1. ZnCu2Ir (I4/mmm, tetragonal), on the lattice of IrRh2Zn: GGA-PBEsol resistivity from phonons at 300 K (in the basal plane) 14.16 μΩ cm, resistivity from phonons at 300 K (along c) 16.46 μΩ cm, electron-phonon coupling constant λ 0.252, electrons' mean free path at 300 K 8.009 nm